AgPdTi2F11 (C2/m) | DFT (r2SCAN) | mean Pd spin moment together with the spin it induces in its surroundings 2 Bohr magnetons